Simulation summary

## OsKH2Cl8 (No. 2)
r2SCAN+rVV10 results
effective mass of electrons: 42.00 mₑ

## PtMnPbO6 (No. 163)
HSE06 results
calculated minimum direct band gap: 1.16 eV
bandgap calculated with spin–orbit coupling (SOC): 1.06 eV

## AgC2N3 (silver dicyanamide) (No. 63)
TASK results
calculated direct gap Eg,dir: 4.108 eV

## InCs2I5 (No. 107)
r2SCAN+rVV10 results
distance between the nearest indium and iodine atoms: 2.74 Å
distance between the nearest cesium and iodine atoms: 4.04 Å